First-principles data

## NaBC (P63/mmc), +3% biaxial strain in the (0001) plane, other dimensions held
PBEsol results
lowest ω_opt(Γ) (< 0 if imaginary): 150.3 1/cm

## Ag2AuGe2Si3P6 (No. 8), (2 0 1) surface plane
r²SCAN results
remark: may be polar
E_surf: 1.0 J/m2

## Mg2Ir (I4/mmm)
r²SCAN results
interband ε_2 at 0.5 eV: 3.8
interband ε_2 at 0.75 eV: 5.5
interband ε_2 at 1 eV: 13
interband ε_2 at 1.25 eV: 21
interband ε_2 at 1.5 eV: 26
interband ε_2 at 2 eV: 14

## C8H14B2F8N2 (No. 14)
r²SCAN+rVV10 results
mean Bader charge on carbon atoms: 0.36 e
mean Bader charge on hydrogen atoms: 0.12 e
mean Bader charge on boron atoms: 2.51 e
mean Bader charge on nitrogen atoms: -1.30 e
mean Bader charge on fluorine atoms: -0.86 e

## copper gallium aluminum telluride (Cu2GaAlTe4) (No. 121), (1 0 1) surface plane, outermost layer Te, subsurface Cu, Te and Al, from the bulk band edges
HSE06 results
E_vac − E_CBM: 4.5 eV

## X1-LSO, W substituting for Lu (W(Lu)) (site 2 of 2), site fraction 1/8
r²SCAN results
substitution energy E_sub: 8.0 eV

## indium aluminum antimonide (In2AlSb3) (No. 119), Mg substituting for Al (Mg(Al))
r²SCAN+rVV10 with HSE06 band edges results
ε(0/1−) − E_v: 0.02 eV
E_c − ε(0/1−): 0.91 eV

## BaCdPF (No. 186)
HSE06 results
theoretical direct band gap: 1.87 eV

## C14H8N2O4 (No. 7)
r²SCAN+rVV10 results
mean Bader basin volume V_Bader of C: 9.7 Å3
mean Bader basin volume V_Bader of H: 6.1 Å3
mean Bader basin volume V_Bader of O: 17.8 Å3
mean Bader basin volume V_Bader of N: 9.1 Å3

## C18H12Br2F4N2 (No. 2)
r²SCAN+rVV10 results
mean Bader charge on carbon atoms: 0.25 e
mean Bader charge on hydrogen atoms: 0.05 e
mean Bader charge on nitrogen atoms: -1.29 e
mean Bader charge on bromine atoms: 0.06 e
mean Bader charge on fluorine atoms: -0.68 e

## La8Si3Te4S (No. 166)
r²SCAN+rVV10 results
C_abs/V of a small sphere in water (400–700 nm): 13 μm²/μm³
C_abs/V of a small sphere in water (700–1350 nm): 7.0 μm²/μm³

## Ca2ScNbO6 (P21/c)
HSE06 results
theoretical direct band gap: 4.97 eV
density: 4.29 g cm⁻³
energy above the convex hull of competing phases: -21 meV atom⁻¹

## ZnGe4O9 (C2)
BLYP+D3(BJ) results
volume: 12 A^3/atom

## Co-Ga compound Co2Ga3 (No. 164)
HSE06 results
lowest ω_opt(Γ) (< 0 if imaginary): 144.3 1/cm

## bismuth aluminum sulfide (Bi3AlS6) (No. 160)
rVV10 results
effective mass of electrons: 0.21 m₀

## Ca-Y-In compound Ca2YIn3 (No. 123)
r²SCAN results
shear modulus μ: 23.8 GPa
modulus of elasticity in tension: 60.5 GPa
Poisson ratio: 0.27
density: 5.14 g cm⁻³
bulk modulus: 44.4 GPa
A_U: 3.6

## NiAs-type CuSn
Ziman's formula (on r²SCAN's electron-phonon coupling, with PBEsol's spin-orbit correction) results
phonon-limited temperature coefficient of resistivity α (300 K): 0.348 % per K

## B2 LaHg
r²SCAN results
frequency-pressure slope of the highest phonon mode: 4.0 cm-1/GPa
γ_i of the highest-frequency mode: 2.90
γ_min for phonon modes with ω ≥ 50 cm-1: 2.9
elastic bulk modulus: 56 GPa

## monoclinic LaTaO4 (P21/c)
HSE06 results
theoretical E_gap: 5.1 eV

## Sr2P2TeO9 (P-1)
r²SCAN results
rms vibrational amplitude of Te in the a direction at 298 K: 0.076 Å
r.m.s. amplitude of vibration of tellurium parallel to the b axis at 298 K: 0.079 Å
u_rms,∥c(Te, 298 K): 0.080 Å
rms vibrational amplitude of O in the a direction at 298 K: 0.108 Å
r.m.s. amplitude of vibration of oxygen parallel to the b axis at 298 K: 0.107 Å
u_rms,∥c(O, 298 K): 0.107 Å

## Ba2SiO4 (P21/m), -3.6% biaxial strain in the (100) plane, other dimensions held
PBEsol results
effective mass of electrons: 1.11 m₀

## Lu2MnS4 thiospinel
r²SCAN results
theoretical E_gap: 2.0 eV

## radium boride (RaB6) (No. 221)
HSE06 results
theoretical direct band gap: 0.72 eV

## TbCd2 (P6/mmm), neutral Cd vacancy, Cd-rich
r²SCAN results
energy of formation with atoms fixed at their unrelaxed positions: 1.74 eV
ΔM_tot (excluding 4f moments): -0.6 μ_B